Cu2Ga2Te3S in C2; r2SCAN; mean distance from Te to its 4 nearest neighbours 2.608 Å; mean distance from S to its 4 nearest neighbours 2.320 Å